We ran DFT-r2SCAN on TiWMn (Cmcm) and found that its electronic density of states at the Fermi level N(EF) is 0.39 per eV per atom.
When InIr₄Y₂Si₃ (P4̄m2) is calculated with DFT-r2SCAN, the electronic density of states at the Fermi level N(EF) is 0.57 per eV per atom.
We ran DFT-r2SCAN on AgNi₃Y₂Ge₄ (P4̄m2) and found that its electronic density of states at the Fermi level N(EF) is 0.41 per eV per atom.
When HfTiSnC (P-6m2) is calculated with DFT-r2SCAN, the electronic density of states at the Fermi level N(EF) is 0.41 per eV per atom.
When TaHf₃C₄ (Cmmm) is calculated with DFT-r2SCAN, the electronic density of states at the Fermi level N(EF) is 0.17 per eV per atom.
When GaAg₆Ca₁₂ (Im3̄) is calculated with DFT-r2SCAN, the electronic density of states at the Fermi level N(EF) is 0.78 per eV per atom.
We ran DFT-r2SCAN on CoZr₃Si₂ (Pnma) and found that its electronic density of states at the Fermi level N(EF) is 0.54 per eV per atom.
When SnSr₂GeSe₅ (Cmc2₁) is calculated with r²SCAN+rVV10, the electronic density of states at the Fermi level N(EF) is 0.17 per eV per atom.
We ran DFT-r2SCAN on Co₅MgSc₂B₂ (P4/mbm) and found that its electronic density of states at the Fermi level N(EF) is 0.41 per eV per atom.
We ran DFT-r2SCAN on FeMnB (P1̄) and found that its electronic density of states at the Fermi level N(EF) is 0.39 per eV per atom.
When Pd8Ag (I4/mmm) is calculated with DFT-r2SCAN, the electronic density of states at the Fermi level N(EF) is 1.37 per eV per atom.
When Ga₇V₆ (Cm) is calculated with DFT-r2SCAN, the electronic density of states at the Fermi level N(EF) is 0.49 per eV per atom.
We ran DFT-r2SCAN on Al₂ZnCu (R3̄m) and found that its electronic density of states at the Fermi level N(EF) is 0.26 per eV per atom.
When BaAm2S4 (Pnma) is calculated with r²SCAN+rVV10, the electronic density of states at the Fermi level N(EF) is 0.51 per eV per atom.
We ran DFT-r2SCAN on AlCuPt (C2/m) and found that its electronic density of states at the Fermi level N(EF) is 0.34 per eV per atom.
We ran DFT-r2SCAN on Mg₂Th (Fd3̄m) and found that its electronic density of states at the Fermi level N(EF) is 0.84 per eV per atom.
When RhLiNaO₃ (C2/m) is calculated with DFT-r2SCAN, the electronic density of states at the Fermi level N(EF) is 0.56 per eV per atom.
When In₄HfSc₅ (P4/mmm) is calculated with DFT-r2SCAN, the electronic density of states at the Fermi level N(EF) is 0.57 per eV per atom.
We ran DFT-r2SCAN on Mn4Ge2CN (P-3m1) and found that its electronic density of states at the Fermi level N(EF) is 0.39 per eV per atom.
We ran DFT-r2SCAN on MoW₄V₄ (I4/mmm) and found that its electronic density of states at the Fermi level N(EF) is 0.76 per eV per atom.
When Tl2EuCl8 (P2/c) is calculated with r²SCAN+rVV10, the electronic density of states at the Fermi level N(EF) is 0.40 per eV per atom.
We ran DFT-r2SCAN on Zn₂Pd₈Hf (C2/m) and found that its electronic density of states at the Fermi level N(EF) is 0.50 per eV per atom.
We ran DFT-r2SCAN on BiRuY₄ (C2/c) and found that its electronic density of states at the Fermi level N(EF) is 0.77 per eV per atom.
We ran DFT-r2SCAN on Zn₄PtSc (P6/mmm) and found that its electronic density of states at the Fermi level N(EF) is 0.40 per eV per atom.